First-principles data

At the r²SCAN+rVV10 shifted to the HSE06 gap level, Tl2UGeTe4 in P2/m shows a computed absorption onset relative to the band gap of 0.59 eV, a direct absorption edge (α = 10 μm⁻¹) of 2.00 eV, a direct absorption coefficient at 589 nm of 22 per μm and a theoretical maximum power conversion efficiency of a 0.5 μm thick solar cell from direct absorption of 17.0 %.
At the DFT-HSE06 level, alpha-MoMnO4 shows a computed minimum direct band gap of 3.24 eV and a computed band gap in the presence of spin-orbit coupling of 3.21 eV.
According to EAM (force field), Mo5Ta in No. 10 ([100] axis strained by +2%, remaining dimensions unchanged) has a lowest zone-centre optic mode frequency (negative when imaginary) of 136.7 cm^-1.
According to r²SCAN on a learned potential's paths, interstitial As (As_i) diffusion in PdTmAs in No. 62 (path: the easiest that leads in all three directions) has a migration barrier Em for 3D percolation of 1.14 eV.
At the DFT-r2SCAN level, K4BaNp3O12 in Im-3m shows an electron effective mass mn* (density of states) of 6.1 mₑ, a CB effective density of states at 300 K of 3.8e+20 per cm³, an energy offset of the next same-spin conduction band of 0.00 eV, a hole DOS effective mass of 48 mₑ, a VB effective density of states at 300 K of 8.2e+21 per cm³ and a splitting between the top valence band and the next same-spin band of 0.00 eV.
At the r²SCAN+rVV10 shifted to the HSE06 gap level, NpGe2F8 in No. 12 shows a direct absorption edge (α = 1 μm⁻¹) of 3.46 eV, a computed absorption onset relative to the band gap of 0.47 eV, a direct absorption edge (α = 10 μm⁻¹) of 4.96 eV, a direct absorption coefficient at 589 nm of 0.00 per μm and a theoretical maximum power conversion efficiency of a 0.5 μm thick solar cell from direct absorption of 1.7 %.
According to DFT-r2SCAN, GaY3N2 in No. 194 has a real part of the relative permittivity at 633 nm of -3.0 and an ε″(633 nm) of 10.
At the DFT-r2SCAN level, spinel Sn3N4 in No. 227 shows an E_form of 0.08 eV/atom.
At the DFT-r2SCAN level, Hg2Ge2AsP3 in C2 shows an elastic constant C11 of 120 GPa, an elastic constant C12 of 54.3 GPa, an elastic constant C13 of 36.7 GPa, an elastic constant C22 of 105 GPa, an elastic constant C23 of 52.9 GPa and an elastic constant C33 of 124 GPa.
According to r²SCAN+rVV10, PdFr2H4 in No. 136 has an effective mass of electrons of 1.30 mₑ.
At the HSE06 with spin–orbit coupling level, mobile electrons in AlAgCaF6 in No. 163 shows a peak relaxation-time-normalized power factor at 300 K of 3.2 ×10¹⁰ W/(m K² s) and a peak relaxation-time-normalized power factor at 600 K of 9.2 ×10¹⁰ W/(m K² s).
At the WC level, AgBa2P in No. 160 shows an E_form of -0.66 eV/atom.
According to DFT-PBEsol, CaC4O4 in No. 141 (ε_[100] = +0.8%, uniaxial) has an energy relative to the unstrained structure of 0.188 meV atom⁻¹ and a uniaxial stress (tension positive) of 0.821 GPa.
According to HSE06 with spin–orbit coupling, a ZnTe/AlP1−xSbx (x = 0.875) heterostructure on AlSb(110) (remark: this method failed a lab check: barrier for electrons) has a ΔEc (second layer relative to the first layer) of -0.059 eV.
According to DFT-r2SCAN, a randomly mixed alloy of LaxY1−xNbO4 (x = 0.5) in No. 15 has an avg. NN spacing (La–O) of 2.48 angstrom and an avg. NN spacing (Y–O) of 2.38 angstrom.
According to PBEsol+DMFT, RuCr3Mn2Ta2 in No. 47 has a largest screened d-shell local moment in the paramagnetic phase of 2.848 μB and a largest equal-time local magnetic moment of any d shell of 3.216 μB.
According to mBJ, anhydrous phase B (Mg14Si5O24) ((001) biaxial strain, ε∥ = +2%, ε⊥ = 0) has a computed Eg of 6.72 eV.
According to r²SCAN+rVV10, amorphous 61.4SnO2·13.6Al2O3·25ZnO (remark: a learned potential made the glass) has a density (d) of 5.767 g/cc, a Young's modulus of 129.106 GPa, an average number of nearest neighbors per cation of 5.274, a mean nearest-neighbour bond distance of 1.999 angstrom and an energy of formation of -2.046 eV/atom.
At the DFT-r2SCAN level, Pd2Ni2ZrHf2As4 in No. 6 shows an E_form of -0.85 eV/atom.
At the DFT-r2SCAN level, a (0 1 0)-oriented surface of MoNbTaP3 in No. 8 (4.9 Å thick) shows a specific surface energy of 2.28 J m-2.
According to r²SCAN+U, WInO4 in No. 65 (remark: without LO-TO splitting) has a maximum zone-center phonon frequency (no LO-TO splitting) of 824 cm^-1.
According to DFT-r2SCAN, Al5PdTi4 in No. 123 (remark: metallic, and in good metals electrons carry most of the heat) has a Pugh's ratio B/G of 1.69, a P-wave velocity VP of 6.93 km s⁻¹, a transverse sound velocity of 3.99 km s⁻¹, a mean acoustic wave velocity of 4.43 km s⁻¹, a Debye temperature θD of 526 K and a κ_min of 1.3 W m-1 K-1.
At the DFT-r2SCAN level, Al3Ga4Zn4 in No. 2 shows an occupation n_3p per Al atom of 2.5 and a centroid of the occupied Al 3p PDOS (EF = 0) of -4.45 eV.
According to DFT-r2SCAN, InYTeO6 in No. 163 has a modulus of rigidity (G) of 71.5 GPa, a Young's modulus of 185 GPa, a Poisson's ratio ν of 0.29, a theoretical density of 5.99 g/cc, a bulk modulus of elasticity of 141 GPa and a universal anisotropy index A^U of 0.52.
According to DFT-r2SCAN, HfPdCuIn in F-43m has an E_form of -0.49 eV/atom.
At the PBEsol+U level, wurtzite ZnO in No. 186 (-1% equibiaxial strain in (10-10)) shows a lowest zone-centre optic mode frequency (negative when imaginary) of 97.18 cm^-1.
According to r²SCAN shifted to the HSE06 gap, LaS2 in Pnma has a n∞ of 2.70, an optical dielectric constant of 7.27, a refractive index at 589 nm of 2.93, a birefringence Δn at long wavelengths of 0.239, a refractive-index anisotropy at 589 nm of 0.373 and a direct absorption edge (α = 1 μm⁻¹) of 2.81 eV.
According to DFT-r2SCAN, Sr7Ge6 in Pnma has a density of states at the Fermi energy of 0.38 per eV per atom.
At the r²SCAN+U level, PdFe2MgO6 in No. 146 shows an E_form of -1.62 eV/atom.
At the DFT-r2SCAN level, In5AgBa6 in No. 65 shows a PDOS(EF) of barium 5d orbitals per eV per atom of Ba of 0.51, a PDOS(EF) of silver 4d orbitals per eV per atom of Ag of 0.024, a PDOS(EF) of indium 5s orbitals per eV per atom of In of 0.046 and a PDOS(EF) of indium 5p orbitals per eV per atom of In of 0.83.
At the DFT-r2SCAN level, PtPdRh6 in No. 123 shows a mean atoms-in-molecules (AIM) basin volume for Rh of 13.8 Å^3, a mean atoms-in-molecules (AIM) basin volume for Pd of 14.0 Å^3 and a mean atoms-in-molecules (AIM) basin volume for Pt of 15.6 Å^3.
At the DFT-r2SCAN level, Pt3MgLa2Ge4 in No. 115 shows a bulk modulus B of 117 GPa.